At the DFT (PBEsol) level, Mg2Hg3SeSTe3 (space group C2221) (on the lattice of Mg2Cd3SeSTe3) shows a hole effective mass (harmonic mean over directions) of 0.154 m_0.
According to HSE06 hybrid DFT, Cs2CaPd3F12 (space group R-3m) has a calculated E_gap of 0.00 eV.
At the rev-vdW-DF2 level, CrB-type YGe(110) (space group Cmcm) (15.8 Å thick film) shows a workfunction of 2.85 eV.
According to r²SCAN+rVV10, PrBr2Cl (space group P21/m) (remark: 4f levels left out) has a distance to the convex hull of 0.0 meV atom⁻¹ and a ρ of 4.89 g/cm³.